According to HSE06, SnHgAg₂S₂Te₂ (space group Fmm2) has a computed band gap of 0.32 eV.